DFT results

| compound | space group | system | theory | remark | result |
|---|---|---|---|---|---|
| 4H-SiC | - | S-on-C substitution paired with a Si monovacancy (SC–VSi) | r2SCAN | S_C–v_Si can rearrange into a lower defect; v_Si can rearrange into a lower defect | pair binding energy (S_C•• + V_Si′ ⇌ (S_C-V_Si)•, energy released on pairing) 3.41 eV; pair binding energy (S_C•• + V_Si′′ ⇌ (S_C-V_Si)×, energy released on pairing) 4.52 eV; pair binding energy (S_C• + V_Si′′ ⇌ (S_C-V_Si)′, energy released on pairing) 5.11 eV; pair binding energy (S_C• + V_Si′′′ ⇌ (S_C-V_Si)′′, energy released on pairing) 5.54 eV |
| K4La3PuTe8 | #166 | - | r²SCAN+rVV10 | - | E_above_hull 1 meV/atom; cohesive energy Ec 4.18 eV atom⁻¹; crystallographic density Dx 5.03 g/cm3; energy of formation including the spin-orbit interaction -1.661 eV atom⁻¹ |
| SrSe2F10 | #15 | - | r²SCAN+rVV10 | - | vibrational Helmholtz free energy at 50 K 52 meV/atom; vibrational Helmholtz free energy at 100 K 49 meV/atom; vibrational Helmholtz free energy at 200 K 36 meV/atom; vibrational Helmholtz free energy at 298 K 13 meV/atom; vibrational Helmholtz free energy at 600 K -93 meV/atom; vibrational Helmholtz free energy at 1000 K -292 meV/atom |
| ZnAlON | #160 | temperature: 300, grain: 20 | HSE06 | - | component of the lattice thermal conductivity tensor along c at 300 K (DFT-HSE06, BTE) 44.16 W/(m·K) |
| Cs2VF6 | #63 | - | r²SCAN+U | - | VB1–VB2 splitting in the spin channel of the VBM 0.00 eV; depth of the opposite-spin valence-band top below the VBM 2.54 eV |
| Hf3Mn2Ga6 | Pmmn | - | r2SCAN | - | magnetization M 0.00 μ_B/atom |
| H4NiNBr3 | #173 | - | r2SCAN | - | crystallographic density Dx 3.582 g/cm3; mean NN distance 1.666 Å; cell parameter a 7.349 Å; cell parameter along the c axis 6.274 Å; average distance from the Ni site to its 6 nearest neighbors 2.556 Å |
| V2Si | #140 | - | r2SCAN | - | heat of formation -0.47 eV atom⁻¹ |
| TiVZn | P21/m | - | r²SCAN + spin-orbit coupling | - | Ti orbital moment for magnetization along the b axis -0.007 μB; V orbital moment for magnetization along the b axis -0.017 μB |
| ZrRh5In2 | #139 | - | r2SCAN | - | Drude plasma frequency 2.71 eV; RMS Fermi velocity 2.55 ×10⁵ m/s; electrical resistivity times electron MFP 19.7 ×10⁻¹⁶ Ω m²; lowest free-carrier plasma energy 1.77 eV; largest principal plasma frequency 3.08 eV; ρ0λ along the best axis 15.3 ×10⁻¹⁶ Ω m² |
| CsGeSbTe3 | P21/m | - | r²SCAN+rVV10 | - | average Cs Bader charge 0.77 e; average Ge Bader charge 0.32 e; average Sb Bader charge 0.72 e; average Te Bader charge -0.60 e |
| Co2SbO6 | #162 | - | HSE06 | - | theoretical bandgap 0.00 eV |